Calculated properties

[r²SCAN] LaAuAsO [P4/nmm]: As quadrupolar coupling magnitude = 42.4 MHz, highest ν_NQR(As) = 21.2 MHz, main component V_zz of the EFG tensor at O = 0.48 ×10²¹ V/m², quadrupole asymmetry parameter for oxygen = 0.00, O quadrupolar coupling magnitude = 0.297 MHz, highest ν_NQR(O) = 0.089 MHz
[MACE-MPA-0 (machine-learned potential)] monoclinic V5S8 [C2/m], +1% (100) biaxial strain: total energy per atom referenced to zero strain = 1.427 meV/atom, average in-plane stress (tensile positive) = 1.362 GPa
[GGA-PBEsol] tetragonal Pb2CdSnS4 [P4mm], +1% (001) biaxial strain: total energy per atom referenced to zero strain = 1.881 meV/atom, average in-plane stress (tensile positive) = 1.386 GPa
[r²SCAN] orthorhombic TiTaB [Cmcm]: 3d orbital population per Ti atom (occupied states) = 2.8, Ti 3d-band center vs. E_F (occupied states) = -1.24 eV, 5d orbital population per Ta atom (occupied states) = 4.0, Ta 5d-band center vs. E_F (occupied states) = -2.55 eV, 2p orbital population per B atom (occupied states) = 2.6, B 2p-band center vs. E_F (occupied states) = -4.32 eV
[r²SCAN] Ag3PTe4 [Pmn21]: EPC constant λ at a p-type doping level of 0.05 holes/atom (r2SCAN) = 0.395, r2SCAN ω_ln for hole doping of 0.05 per atom = 4.8 meV, anisotropic T_c at a doping of 0.05 holes per atom (r2SCAN) = 0.2 K, superconducting T_c at 0.05 holes/atom (r2SCAN) = 0.2 K
[r2SCAN+U] Li4GaCr3O8 [P2/m]: cell volume per atom = 8.8 A^3/atom
[optB86b-vdW] monoclinic AlI3 [P2_1/c]: E_form = -0.63 eV atom⁻¹; vs experimental value: formation enthalpy -314 kJ/mol (298 K)
[GGA-PBEsol] monoclinic ZrO2 [C2/m]: lowest optical phonon frequency at Γ (imaginary shown as negative) = 95.42 cm-1, average high-frequency dielectric constant = 4.344, zero-frequency electronic refractive index (directional average) = 2.084; vs experimental value: ZrO2 (phase not stated): electronic permittivity 4.8 (from refractive index squared), refractive index 2.19
[r²SCAN] ZnSiPSb [Cc]: lowest optical phonon frequency at Γ (imaginary shown as negative) = 77.15 cm-1
[r²SCAN] monoclinic NbP2O7 [P2_1], at T = 300 K: median mean free path of heat carriers = 14 nm, κ-weighted median phonon speed = 2.9 km/s, median lifetime of heat-carrying phonons = 4.7 ps
[r²SCAN] MgInGaO4 [R3m]: stiffness matrix element C11 = 258 GPa, stiffness matrix element C12 = 141 GPa, stiffness matrix element C13 = 117 GPa, stiffness matrix element C33 = 253 GPa, stiffness matrix element C44 = 75.0 GPa, stiffness matrix element C14 = -10.9 GPa
[SCAN] MnAlSi [Pnma] (remark: doubtful: it includes the strain energy of another functional's geometry): E_form = -0.32 eV atom⁻¹